DFT results

PbCaSr$_{2}$Te$_{4}$ (P2/m, no. 10) was studied in MACE-MPA-0 (machine-learned potential), where its volume of the unit cell (8 atoms) equals 288.8 Å³.

HfMgAg$_{2}$O$_{4}$ (C2/c, no. 15) was studied in GGA-PBE, where its volume of the unit cell equals 446.7 Å³ and its number of atoms in the cell equals 32.

Ga$_{2}$Au$_{2}$S$_{3}$Te (C2, no. 5) was studied in r²SCAN, where its volume of the unit cell equals 376.4 Å³ and its number of atoms in the cell equals 16.

In$_{2}$VZr$_{3}$C$_{2}$ (P3m1, no. 156) was studied in r2SCAN+SOC, where its volume of the unit cell (Z = 1) equals 137.0 Å³.